At the r2SCAN+rVV10 level, the (101) surface plane of BiS2 (P21) (outermost layer S, subsurface Bi) shows a calculated band gap at the surface of 1.15 eV.